Computed values

When Zn4Cu2Pt (No. 139) is calculated with r2SCAN, the second-order elastic constant C11 is 199 GPa, the second-order elastic constant C12 is 79.0 GPa, the second-order elastic constant C13 is 115 GPa, the second-order elastic constant C33 is 162 GPa, the second-order elastic constant C44 is 80.8 GPa and the second-order elastic constant C66 is 37.9 GPa. When Zn2Ag3Ca3 (No. 63) is calculated with r2SCAN, the second-order elastic constant C44 is 19.1 GPa, the second-order elastic constant C55 is 20.0 GPa and the second-order elastic constant C66 is 19.7 GPa. When Zn2P4O12·8H2O (No. 2) is calculated with r2SCAN, the second-order elastic constant C45 is -2.1 GPa, the second-order elastic constant C46 is 0.8 GPa and the second-order elastic constant C56 is 1.2 GPa. When IrY6Se5 (No. 12) is calculated with r2SCAN, the second-order elastic constant C46 is 9.3 GPa. When Sc3InO2 (Pmmn) is calculated with r2SCAN, the second-order elastic constant C44 is 10.2 GPa, the second-order elastic constant C55 is 43.7 GPa and the second-order elastic constant C66 is 61.7 GPa. We ran r2SCAN on NbTa2Sb (No. 131) and found that its second-order elastic constant C11 is 375 GPa, its second-order elastic constant C12 is 102 GPa, its second-order elastic constant C13 is 108 GPa, its second-order elastic constant C33 is 354 GPa, its second-order elastic constant C44 is 70.2 GPa and its second-order elastic constant C66 is 72.8 GPa. We ran r2SCAN on GaCo3Y2 (No. 194) and found that its second-order elastic constant C11 is 194 GPa, its second-order elastic constant C12 is 75.5 GPa, its second-order elastic constant C13 is 58.4 GPa, its second-order elastic constant C33 is 150 GPa and its second-order elastic constant C44 is 31.1 GPa. We ran r2SCAN on Ru2Sc3Si4 (No. 12) and found that its second-order elastic constant C46 is 0.7 GPa. When quaternary Heusler AlCoFeTa is calculated with r2SCAN, the second-order elastic constant C11 is 335 GPa, the second-order elastic constant C12 is 125 GPa and the second-order elastic constant C44 is 141 GPa. We ran r2SCAN on Y7Ni3 (P63mc) and found that its second-order elastic constant C11 is 84.2 GPa, its second-order elastic constant C12 is 46.9 GPa, its second-order elastic constant C13 is 39.0 GPa, its second-order elastic constant C33 is 77.5 GPa and its second-order elastic constant C44 is 12.9 GPa. We ran r2SCAN on GaRh3Sc4 (No. 123) and found that its second-order elastic constant C11 is 202 GPa, its second-order elastic constant C12 is 94.9 GPa, its second-order elastic constant C13 is 96.1 GPa, its second-order elastic constant C33 is 172 GPa, its second-order elastic constant C44 is 60.2 GPa and its second-order elastic constant C66 is 59.9 GPa. We ran r2SCAN+U on InFeSr2O5 (No. 36) and found that its second-order elastic constant C11 is 241 GPa, its second-order elastic constant C12 is 84.2 GPa, its second-order elastic constant C13 is 64.5 GPa, its second-order elastic constant C22 is 179 GPa, its second-order elastic constant C23 is 71.4 GPa and its second-order elastic constant C33 is 140 GPa. When ScMg5Rh6 (Cmmm) is calculated with r2SCAN, the second-order elastic constant C11 is 223 GPa, the second-order elastic constant C12 is 76.8 GPa, the second-order elastic constant C13 is 94.5 GPa, the second-order elastic constant C22 is 224 GPa, the second-order elastic constant C23 is 93.3 GPa and the second-order elastic constant C33 is 206 GPa. We ran r2SCAN on Cu2Ba2O3 (No. 12) and found that its second-order elastic constant C46 is 5.4 GPa. When AuNb2Ta8 (No. 12) is calculated with r2SCAN, the second-order elastic constant C44 is 66.5 GPa, the second-order elastic constant C55 is 57.1 GPa, the second-order elastic constant C66 is 64.2 GPa, the second-order elastic constant C15 is 3.3 GPa, the second-order elastic constant C25 is 0.8 GPa and the second-order elastic constant C35 is -0.1 GPa. We ran r2SCAN on Sc6C2Bi3 (No. 139) and found that its second-order elastic constant C11 is 154 GPa, its second-order elastic constant C12 is 56.2 GPa, its second-order elastic constant C13 is 36.1 GPa, its second-order elastic constant C33 is 127 GPa, its second-order elastic constant C44 is 31.7 GPa and its second-order elastic constant C66 is 67.6 GPa. We ran r2SCAN on Ni3ScP2 (No. 12) and found that its second-order elastic constant C44 is 100 GPa, its second-order elastic constant C55 is 86.2 GPa, its second-order elastic constant C66 is 78.9 GPa, its second-order elastic constant C15 is 6.8 GPa, its second-order elastic constant C25 is 2.3 GPa and its second-order elastic constant C35 is -15.1 GPa. When ordered HgSn0.5Si0.5As2 (No. 82) is calculated with r2SCAN+rVV10, the second-order elastic constant C11 is 90.4 GPa, the second-order elastic constant C12 is 49.4 GPa, the second-order elastic constant C13 is 52.1 GPa, the second-order elastic constant C33 is 83.9 GPa, the second-order elastic constant C44 is 39.4 GPa and the second-order elastic constant C66 is 37.9 GPa. When PdSb2F12 (No. 2) is calculated with r2SCAN+rVV10, the second-order elastic constant C44 is 12.8 GPa, the second-order elastic constant C55 is 16.2 GPa, the second-order elastic constant C66 is 6.5 GPa, the second-order elastic constant C14 is -2.7 GPa, the second-order elastic constant C15 is -2.2 GPa and the second-order elastic constant C16 is -1.0 GPa. When CaTa2O6 (Pnma) is calculated with r2SCAN, the second-order elastic constant C44 is 72.1 GPa, the second-order elastic constant C55 is 90.8 GPa and the second-order elastic constant C66 is 65.2 GPa. We ran r2SCAN on Zr2ZnBaN4 (No. 63) and found that its second-order elastic constant C11 is 343 GPa, its second-order elastic constant C12 is 80.4 GPa, its second-order elastic constant C13 is 81.1 GPa, its second-order elastic constant C22 is 324 GPa, its second-order elastic constant C23 is 89.3 GPa and its second-order elastic constant C33 is 296 GPa. We ran r2SCAN on Sr3InSn3 (C2/m) and found that its second-order elastic constant C44 is 20.8 GPa, its second-order elastic constant C55 is 23.1 GPa, its second-order elastic constant C66 is 13.7 GPa, its second-order elastic constant C15 is -0.8 GPa, its second-order elastic constant C25 is 2.5 GPa and its second-order elastic constant C35 is -0.2 GPa. When In4Zn2Sc3 (No. 12) is calculated with r2SCAN, the second-order elastic constant C46 is 4.3 GPa. When Rh3Ca2P3 (No. 71) is calculated with r2SCAN, the second-order elastic constant C44 is 57.2 GPa, the second-order elastic constant C55 is 71.9 GPa and the second-order elastic constant C66 is 86.4 GPa.